Simulation summary

PNO [P32] by MS1 -> volume of the conventional unit cell (9 atoms) 101.7 Å³
BaSc2S2Se2 [Cccm] by DFT-PBEsol -> unit-cell volume (Z = 4) 808.8 Å³
MoO(SeO3)2 [P1] by r2SCAN+rVV10 -> unit cell volume (10 atoms) 141.0 Å³
ScCu2GaO4 [P-3m1] by DFT (r2SCAN) -> unit cell volume 94.46 Å³, number of formula units Z 1
CuAuSn [I4mm] by AM05 -> cell volume V 103.8 Å³, number of atoms in the cell 6
Zr2Se [P-3m1] by GFN1-xTB (tight binding) -> unit-cell volume 80.98 Å³, number of atoms in the cell 3
CoMnS2 [R3m] by DFT (r2SCAN) -> volume of the conventional unit cell (hexagonal axes, 12 atoms) 233.6 Å³
Hf3Ta3C4 [P3m1] by DFT (r2SCAN) -> volume of the unit cell 141.9 Å³, number of formula units Z 1, volume per atom 14.19 Å³